According to r2SCAN, CaAu2Zn3 (space group P6/mmm) has a density of states at the Fermi level with spin-orbit coupling of 0.37 per eV per atom. At the HSE06 level, Ga2AlP2Sb (space group Cm) shows a formation enthalpy of -0.43 eV per atom. According to r2SCAN, Ni2AgGa2 (space group P4/mbm) has a mean Bader atomic volume of nickel of 12.4 Å3, a mean Bader atomic volume of silver of 16.3 Å3 and a mean Bader atomic volume of gallium of 12.6 Å3. At the r2SCAN+rVV10 level, Bi2MgF12 (space group P-1) shows a mean Bader atomic volume of bismuth of 11.6 Å3, a mean Bader atomic volume of magnesium of 4.5 Å3 and a mean Bader atomic volume of fluorine of 14.2 Å3.